Simulation summary

Task: estimate the r2SCAN result for ZrNbO4 (space group C2/m).
Answer: electric field gradient (EFG) Vzz at zirconium nuclei 3.62 ×10²¹ V/m², asymmetry parameter η of the Zr EFG tensor 0.05, magnitude of CQ(Zr) 15.4 MHz, highest ν_NQR(Zr) 4.62 MHz, electric field gradient (EFG) Vzz at niobium nuclei -9.91 ×10²¹ V/m² and asymmetry parameter η of the Nb EFG tensor 0.78

Task: estimate the r2SCAN+U+rVV10 result for Fe2RhCl8 (space group Cm).
Answer: mean Fe Bader volume 12.0 Å³, mean Rh Bader volume 13.2 Å³ and mean Cl Bader volume 29.2 Å³

Task: estimate the r2SCAN + spin-orbit coupling result for Ge3Te2Se (space group Pmmn) (remark: The undoped crystal's own electrons and holes change the coefficient by 10 μV/K or more up to 10¹⁹ per cm³ at 600 K and up to 10²⁰ at 900 K, and the second set's often at heavier doping and lower temperature too. Those values hang on the gap, and on giving electrons and holes the same relaxation time. r2SCAN usually makes a gap too narrow. HSE06 gives these bands a gap of 0.44 eV).
Answer: undoped conductivity σ along lattice vector a divided by scattering time τ at 300 K 0.061 ×10¹⁸ per Ω m s, undoped conductivity σ along lattice vector a divided by scattering time τ at 600 K 2.0 ×10¹⁸ per Ω m s, undoped conductivity σ along lattice vector a divided by scattering time τ at 900 K 8.2 ×10¹⁸ per Ω m s, ratio of b-axis electrical conductivity to relaxation time at 600 K without doping 1.1 ×10¹⁸ per Ω m s and ratio of b-axis electrical conductivity to relaxation time at 900 K without doping 5.6 ×10¹⁸ per Ω m s

Task: estimate the r2SCAN result for WCoRu2 (space group P4/mmm).
Answer: electric field gradient (EFG) Vzz at ruthenium nuclei 2.43 ×10²¹ V/m², asymmetry parameter η of the Ru EFG tensor 0.53, magnitude of CQ(Ru) 27.0 MHz and highest ν_NQR(Ru) 7.72 MHz

Q: What does r2SCAN+rVV10 with HSE06 band edges give for As vacancy in Cd2Sn2AsP3 (space group C2) (remark: further charges may be stable)?
A: The number of unpaired spins in charge state 0 is 1 and the number of unpaired spins in charge state -1 is 0.00.

Task: estimate the PBEsol, with the gap widened to HSE06's result for CdZnTe2 (space group I-42d).
Answer: electronic part of the relative permittivity after widening the bandgap to that of HSE06 7.4 and static permittivity εs (HSE06-corrected band gap) 10.5

Task: estimate the PBEsol result for BaSnF6 (space group Fm-3m) (+0.8% biaxial strain in the (001) plane).
Answer: average volume per atom 23.7 Å³ per atom

Q: What does r2SCAN give for a (30-1)-oriented surface of NiCr2S4 (space group C2/m) (terminated by 2 S, with NiCr2 beneath)?
A: The mean of the two principal surface stresses (tension positive) is 1.1 N/m.

Q: What does r2SCAN give for Ag2HgGeSeS3 (space group Cm)?
A: The B/G ratio is 3.43, the longitudinal speed of sound is 3.56 km s⁻¹, the transverse elastic wave velocity vt is 1.63 km s⁻¹, the mean acoustic wave velocity is 1.84 km s⁻¹, the Debye temp. is 190 K and the minimum lattice thermal conductivity is 0.46 W/mK.

Task: estimate the r2SCAN result for YMg6Zr (space group P4/mmm).
Answer: shear modulus G 28.2 GPa, Young modulus 70.7 GPa, Poisson's coefficient ν 0.25, ρ 2.86 g/cm^3, bulk modulus B 48.1 GPa and universal elastic anisotropy (AU) 2.4

Task: estimate the r2SCAN+rVV10 result for LaAcI5 (space group P21/m).
Answer: energy above the hull (EAH) 26 meV/atom, cohesive energy Ec 3.93 eV atom⁻¹, ρ 5.71 g/cm^3 and formation energy with SOC -1.719 eV atom⁻¹

Q: What does r2SCAN+rVV10 shifted to the HSE06 gap give for C3H4BN2Cl3 (space group P-1)?
A: The RI at 589 nm (40° from the c axis) is 1.63, the n(589 nm) at 36° from the b axis is 1.76 and the refractive index at 589 nm for light polarized at 36° to a is 1.80.

Task: estimate the r2SCAN+rVV10 result for a film of AlB2-type YSi2(10-10) on Cu2ZnSnSe4(100) (remark: this method failed a lab check: work of separation).
Answer: interface separation energy 1.19 J/m^2

Q: What does r2SCAN give for In substituting for Cd in SrCd2As2 (space group P-3m1) (1 in 12)?
A: The unit-cell parameter a is 4.523 Å, the lattice parameter c is 7.401 Å, the average distance from the dopant site to its 4 nearest neighbors is 2.757 Å and the per-atom volume change ΔV/V0 is 1.085 %.

Q: What does r2SCAN give for Bi_Si substitutional impurity at the TiSi(101)∥Si(001) interface (0.84×10¹⁴ per cm²) (remark: a nearly equal site gives another shift; an idealized interface; this method failed its lab check)?
A: The energy of segregation from the silicon interior to the interface is -0.83 eV, the segregation energy from bulk TiSi is -2.22 eV and the change in n-type Schottky barrier height (doped − undoped) is -0.16 eV.

Task: estimate the r2SCAN result for Ca6AgAl (space group I4/mmm).
Answer: average Bader charge of Ca 0.69 e, average Bader charge of Ag -1.87 e and average Bader charge of Al -2.26 e

Task: estimate the r2SCAN+U ΔSCF, scaled to measurement result for Cs2KYH6 (space group Fm-3m).
Answer: estimated lowest 4f→5d absorption energy of Ce³⁺ 2.14 eV

Q: What does PBEsol give for Ga2Al2As3Sb (space group Fmm2)?
A: The CBM effective mass is 0.13 m_0.

Task: estimate the HSE06 result for LaPdSi2 (space group Cmcm) (+0.75% biaxial strain in the (001) plane) (remark: doubtful: the k-mesh, or the interpolation on it, may be too coarse).
Answer: DOS within ~0.2 eV of EF 0.345 states/eV per atom

Q: What does r2SCAN+U give for Sr6Mn5O15 (space group R32) (remark: without LO-TO splitting)?
A: The maximum zone-center phonon frequency (no LO-TO splitting) is 703 cm⁻¹.

Task: estimate the r2SCAN result for Zr2NiGa3 (space group Cm).
Answer: mean Zr Bader volume 15.2 Å³, mean Ni Bader volume 15.9 Å³ and mean Ga Bader volume 17.7 Å³

Task: estimate the r2SCAN result for Mn2FeGa (space group Imm2).
Answer: ρ 7.51 g/cm^3, energy relative to competing phases 36 meV/atom, cohesive energy Ec 3.61 eV atom⁻¹ and DOS at the Fermi level 0.45 per eV per atom

Q: What does r2SCAN+D3(BJ) give for C4H12F4O2Se2Sn2 (space group P-1)?
A: The average volume per atom is 11.8 Å³ per atom.

Q: What does r2SCAN+U+rVV10 give for TlMoCl6 (space group R-3m)?
A: The CBM effective mass is 4.30 m_0.

Q: What does r2SCAN give for GdAg24InRh6F48 (space group P-1)?
A: The ρ is 6.47 g/cm^3, the energy relative to competing phases is 11 meV/atom and the cohesive energy Ec is 3.50 eV atom⁻¹.

Task: estimate the r2SCAN result for TiVW (space group P4/nmm).
Answer: density of states at the Fermi level with spin-orbit coupling 1.13 per eV per atom and cohesive energy with SOC 5.60 eV atom⁻¹

Q: What does r2SCAN+rVV10 give for BaHfZnAs3 (space group P21/m)?
A: The mean Ba Bader volume is 27.3 Å³, the mean Hf Bader volume is 14.2 Å³, the mean Zn Bader volume is 14.4 Å³ and the mean As Bader volume is 31.0 Å³.

Q: What does r2SCAN with HSE06 band edges give for a Ca self-interstitial (Ca(i)) in CaIn2O4 (space group Fd-3m) (in the growth that favours it most) (remark: further charges may be stable)?
A: The E_f(q = +2, EF = E_VBM) is -3.50 eV, the E_f(q = +1, EF = E_VBM) is -0.14 eV and the E_f(q = 0, EF = E_VBM) is 3.37 eV.

Task: estimate the r2SCAN result for Mg3Cu8Zn (space group R3m).
Answer: spectral width of the hyperbolic regime 0.00 eV and average interband contribution to Im(ε) in the 800–2500 nm range 27

Q: What does r2SCAN give for K2PbO3 (space group Cmc21) (remark: signs depend on the cell's orientation)?
A: The electronic EO coefficient r42^el is 2.02 pm/V, the electronic EO coefficient r23^el is 2.52 pm/V, the electronic EO coefficient r51^el is -0.78 pm/V, the electronic EO coefficient r13^el is -1.04 pm/V and the electronic EO coefficient r33^el is -0.66 pm/V.

Task: estimate the r2SCAN result for Ba5Nb5O14 (space group P2/m).
Answer: magnetisation μ0M 0.013 T and spin polarization of the density of states at the Fermi level 2 %

Task: estimate the PBEsol+D3(BJ)-ATM result for CaOF (space group C2/m) (+3.6% biaxial strain in the (001) plane).
Answer: CBM effective mass 1.29 m_0